Calculated properties

With r2SCAN meta-GGA, we obtain for MgPdAgZn in F-43m, cubic a single-crystal elastic constant C11 of 121 GPa, a single-crystal elastic constant C12 of 102 GPa and a single-crystal elastic constant C44 of 63.1 GPa.

Calculations on C12H10N2O7S2Zn2 in P-1, triclinic with r2SCAN+rVV10 yield a single-crystal elastic constant C45 of -4.7 GPa, a single-crystal elastic constant C46 of -4.0 GPa and a single-crystal elastic constant C56 of 2.2 GPa.